B20 CoSi [P213]; vdW-DF-cx; conventional cell volume (8 atoms): 86.32 Å³